Simulation summary

Task: estimate the HSE06 hybrid DFT result for TiRu₂ (space group Fd3̄m).
Answer: volume of the unit cell 356.0 Å³ and number of atoms in the cell 24

Task: estimate the r2SCAN meta-GGA result for Cs₂KLa₃Te₆ (space group C2/m).
Answer: volume of the unit cell (Z = 2) 1024 Å³ and volume per atom 42.68 Å³

Task: estimate the EAM (force field) result for Pd₂AuCu (space group P4/mmm).
Answer: cell volume V (4 atoms) 58.52 Å³

Task: estimate the SevenNet-0 (machine-learned potential) result for θ-tantalum(III) nitride (space group P6̄m2).
Answer: unit cell volume 21.89 Å³ and number of atoms in the cell 2